formula  symmetry  theory  result
Hf1 O6 Ru1 Sr2  C2/m  MACE-MPA-0 (machine-learned potential)  cell volume V (Z = 2) 265.4 Å³
Ba2 Br2 Ca1 Cl1 Sb1  P4/mmm  rev-vdW-DF2  cell volume V (Z = 1) 284.4 Å³
Ge7 Sn1  Amm2  GFN1-xTB (tight binding)  cell volume V (16 atoms) 403.6 Å³
Cl6 Fe1 W1  R3  r²SCAN+U+rVV10  cell volume V (hexagonal axes) 1056 Å³; number of atoms in the cell 48
Bi1 Se1 Th1  P4/nmm  r²SCAN  cell volume V 170.2 Å³; number of formula units Z 2
Cs3Au3Bi2  Cmcm  r²SCAN  cell volume V (Z = 4) 1360 Å³; volume per atom 42.50 Å³
Cl6 Li1 Mg2 Na1  C2/m  r²SCAN+rVV10  cell volume V (20 atoms) 435.8 Å³
Mg3Ca  Pm-3m  HSE06  cell volume V (Z = 1) 109.9 Å³; volume per atom 27.47 Å³